LaRe4Ge2 (I4_1/amd, tetragonal)
functional: r2SCAN meta-GGA
formation enthalpy: -0.35 eV per atom

Ag2BaGeS4 (I-42m, tetragonal)
functional: r2SCAN meta-GGA
formation enthalpy: -0.93 eV per atom

Zr2TaSbN4 (P-6m2)
functional: PW91
formation enthalpy: -0.88 eV per atom

PuSeI (Pmmn, orthorhombic)
functional: r2SCAN+rVV10
formation enthalpy: -1.66 eV per atom

Cu5Ti2I13 (P1, triclinic)
functional: r2SCAN+rVV10
formation enthalpy: -0.48 eV per atom

NaScS2 (R-3m)
functional: r2SCAN+rVV10
formation enthalpy: -2.03 eV per atom

vacancy-ordered double perovskite rubidium hexabromopalladate
functional: r2SCAN meta-GGA
formation enthalpy: -1.15 eV per atom

cesium dichlorobromide (CsBrCl2) (Pnma, orthorhombic)
functional: r2SCAN+rVV10
formation enthalpy: -1.33 eV per atom

ordered MnSe0.25S0.75 (P-6m2, hexagonal)
functional: r2SCAN meta-GGA
formation enthalpy: -1.04 eV per atom

CdZn3Se4 (P-43m)
functional: r2SCAN meta-GGA
formation enthalpy: -0.81 eV per atom

indium (In) (C2/m, monoclinic)
functional: r2SCAN+rVV10
formation enthalpy: 0.00 eV per atom

K2Ca3O4 (R-3m)
functional: r2SCAN+rVV10
formation enthalpy: -2.48 eV per atom